First-principles data

| formula | symmetry | system | functional | remark | result |
|---|---|---|---|---|---|
| YPo | Fm-3m | - | rev-vdW-DF2 | - | N(E) within ~0.4 eV of E_F 0.644 states/eV per atom |
| Ni2Ge | P63/mmc | Al_Ni center (14-fold site), 4.17% Al-doped | HSE06 hybrid DFT | - | N(E) within ~0.4 eV of E_F 0.362 states/eV per atom |
| Zr2Ta2MoC5 | C2/m | - | HSE06 hybrid DFT | - | N(E) within ~0.4 eV of E_F 0.223 states/eV per atom |
| MoWPt4Pd4 | P2/m | 1:1 superlattice | DFT (PBEsol) | - | N(E) within ~0.4 eV of E_F 0.774 states/eV per atom |
| SrLaRh2N2 | P-4m2 | neutral N_i center, calculated in a cell of 24 atoms | vdW-DF-cx | - | N(E) within ~0.4 eV of E_F 0.468 states/eV per atom |
| YPd5Al | P4/mmm | Ag_Pd center (12-fold site), 1-in-20 replacement | DFT (PBEsol) | - | N(E) within ~0.4 eV of E_F 0.340 states/eV per atom |
| Pd3Au | R-3m | - | N12 | - | N(E) within ~0.4 eV of E_F 1.399 states/eV per atom |
| TiSn2NbSe8 | P3m1 | - | DFT-LDA | - | N(E) within ~0.4 eV of E_F 0.347 states/eV per atom |
| Ni4MgIn5Sn2 | P-42m | - | DFT (PBEsol) | - | N(E) within ~0.4 eV of E_F 0.440 states/eV per atom; G_Hill 39.15 GPa; Young's modulus E in the Hill approximation 102.7 GPa; Γ-point frequency of the computational cell's topmost phonon branch 235.3 cm-1; mixing energy relative to Ni4Mg3In5 and Ni4In5Sn3 in the P-43m structure -4.348 meV/atom; Poisson's ratio (Hill) 0.312 |
| Y3Cu4Si2 | C2/m | neutral V_Cu center (next to 1 Cu and 2 Si), calculated in a cell of 27 atoms | r2SCAN meta-GGA | - | N(E) within ~0.4 eV of E_F 0.446 states/eV per atom |
| Sr2PtAuGa12 | I4/mmm | +2% isotropic strain within the (100) plane | DFT-LDA | - | N(E) within ~0.4 eV of E_F 0.299 states/eV per atom |
| W2Pt2AlCu | P21/m | - | DFT (PBEsol) | - | N(E) within ~0.4 eV of E_F 0.535 states/eV per atom |
| Fe5Co2Ni5 | C2/m | - | r2SCAN meta-GGA | - | N(E) within ~0.4 eV of E_F 0.648 states/eV per atom; spin polarization near E_F -59.42 %; highest spin moment of any atom 3.045 Bohr magnetons |
| CuSn4 | P3121 | - | rev-vdW-DF2 | - | N(E) within ~0.4 eV of E_F 0.468 states/eV per atom |
| La6SbBi5 | C2/m | - | r2SCAN meta-GGA | - | N(E) within ~0.4 eV of E_F 0.120 states/eV per atom |
| MgHfZn2 | P4/mmm | - | SCAN | - | N(E) within ~0.4 eV of E_F 0.357 states/eV per atom |
| Co6BGe2 | P-62m | - | r2SCAN meta-GGA | - | N(E) within ~0.4 eV of E_F 0.817 states/eV per atom; spin polarization near E_F -71.63 %; highest spin moment of any atom 1.349 Bohr magnetons |
| Cu7Al | Fm-3m | - | HSEsol | - | N(E) within ~0.4 eV of E_F 0.214 states/eV per atom |
| ZrNi3Ge2Si2 | Pm | - | HSE06 hybrid DFT | - | N(E) within ~0.4 eV of E_F 0.306 states/eV per atom |
| WReS4 | Pmmn | - | r2SCAN meta-GGA | - | N(E) within ~0.4 eV of E_F 0.388 states/eV per atom |
| Au6Ag5Ge | Immm | - | r2SCAN meta-GGA | - | N(E) within ~0.4 eV of E_F 0.292 states/eV per atom |
| MoIrCo2 | Amm2 | - | DFT (PBEsol) | - | N(E) within ~0.4 eV of E_F 0.872 states/eV per atom; spin polarization near E_F 2.08 %; highest spin moment of any atom 0.529 Bohr magnetons |
| NiSb4Te7 | P-3m1 | - | rev-vdW-DF2 | - | N(E) within ~0.4 eV of E_F 0.468 states/eV per atom |
| Sr4NiPtCu2P4 | Imm2 | +1% isotropic strain within the (001) plane | HSE06 hybrid DFT | doubtful | N(E) within ~0.4 eV of E_F 0.192 states/eV per atom |